DFT results

Task: estimate the r2SCAN result for SrZn2Al3 (space group P6/mmm).
Answer: mean Bader charge (Sr) 1.32 e, mean Bader charge (Zn) -1.02 e and mean Bader charge (Al) 0.24 e

Q: What does r2SCAN give for HfVSi (space group P4/nmm)?
A: The magnetic moment is 0.00 μB per atom.

Task: estimate the r2SCAN result for TiMn2Co5 (space group I4/mmm).
Answer: field gradient Vzz (Ti) -0.17 ×10²¹ V/m², field gradient's asymmetry (Ti) 0.00, quadrupole coupling size (Ti) 1.03 MHz, highest NQR line (Ti) 0.222 MHz, field gradient Vzz (Mn) 0.83 ×10²¹ V/m² and field gradient's asymmetry (Mn) 0.00

Q: What does HSE06 give for Ar diffusing interstitially in Y3Al5O12 (yttrium aluminium garnet) (space group Ia-3d) (garnet, neutral) (remark: In r2SCAN a form with the displaced host atom further from the guest, or the host further rearranged, lies up to 0.5 eV below the lowest compact form)?
A: The migration barrier (in all three dimensions) is 0.45 eV.